Calculated properties

Crystal, Method, Remark, Result
Ir(110)/1L-BiOI junction, r²SCAN+rVV10, -, unrelaxed work of separation 0.985 J/m²; spacing 2.546 Å; work function of the contact 4.987 eV
PdTe₂/1L-WS₂ junction, r²SCAN+rVV10, -, unrelaxed work of separation 0.280 J/m²; spacing 3.47 Å; work function of the contact 4.79 eV; change of vacuum level on adding the sheet 0.00254 eV
Sb(0001)/1L-ZrNCl junction, r²SCAN+rVV10, -, unrelaxed work of separation 0.198 J/m²; spacing 3.519 Å; work function of the contact 4.333 eV; change of vacuum level on adding the sheet 0.429 eV
TiN(100)/1L-Bi₂Te₃ junction, r²SCAN+rVV10, -, unrelaxed work of separation 0.640 J/m²; spacing 3.08 Å; work function of the contact 2.88 eV; change of vacuum level on adding the sheet 1.20 eV
VS₂/1L-ZrSe₂ junction, r²SCAN+rVV10, -, unrelaxed work of separation 0.278 J/m²; spacing 3.288 Å; work function of the contact 5.681 eV; change of vacuum level on adding the sheet -0.113 eV
monolayer PtS2 on Ru(10-11), r²SCAN+rVV10, the sheet didn't stay whole, unrelaxed work of separation 2.441 J/m²; spacing 1.90 Å; work function of the contact 5.048 eV; change of vacuum level on adding the sheet 0.419 eV
In(101)/1L-MoTe₂ junction, r²SCAN+rVV10, -, unrelaxed work of separation 0.433 J/m²; spacing 3.40 Å; work function of the contact 3.92 eV; change of vacuum level on adding the sheet 0.152 eV
Bi(011̄2)/1L-GaTe junction, r²SCAN+rVV10, -, unrelaxed work of separation 0.282 J/m²; work function of the contact 4.103 eV; change of vacuum level on adding the sheet -0.076 eV
Y(0001)/1L-WSi₂N₄ junction, r²SCAN+rVV10, the sheet didn't stay whole, unrelaxed work of separation 2.174 J/m²; spacing 2.622 Å; work function of the contact 3.167 eV; change of vacuum level on adding the sheet 0.810 eV
monolayer WSi2N4 on ZrSiS, r²SCAN+rVV10, -, unrelaxed work of separation 0.313 J/m²; spacing 3.27 Å; work function of the contact 4.84 eV; change of vacuum level on adding the sheet -0.0860 eV
Nb₂CS₂/1L-ZrNCl junction, r²SCAN+rVV10, -, unrelaxed work of separation 0.258 J/m²; spacing 3.32 Å; work function of the contact 5.67 eV; change of vacuum level on adding the sheet -0.0964 eV
MoSi₂(110)/1L-WSi₂N₄ junction, r²SCAN+rVV10, -, unrelaxed work of separation 0.397 J/m²; spacing 3.48 Å; work function of the contact 4.16 eV; change of vacuum level on adding the sheet -0.491 eV
monolayer WSe2 on Cr(100), r²SCAN+rVV10, -, unrelaxed work of separation 1.695 J/m²; spacing 2.385 Å; work function of the contact 4.171 eV; change of vacuum level on adding the sheet -0.062 eV
Pd(100)/1L-InSe junction, r²SCAN+rVV10, -, unrelaxed work of separation 1.380 J/m²; spacing 2.12 Å; work function of the contact 5.153 eV; change of vacuum level on adding the sheet -0.410 eV
Bi(0001)/1L-α-In₂Se₃ (tetrahedral In down) junction, r²SCAN+rVV10, -, unrelaxed work of separation 0.247 J/m²; spacing 3.37 Å; work function of the contact 4.17 eV; change of vacuum level on adding the sheet 1.52 eV
Tl(101̄0)/1L-MoSSe (S side down) junction, r²SCAN+rVV10, -, unrelaxed work of separation 0.468 J/m²; spacing 2.895 Å; work function of the contact 3.649 eV; change of vacuum level on adding the sheet 0.252 eV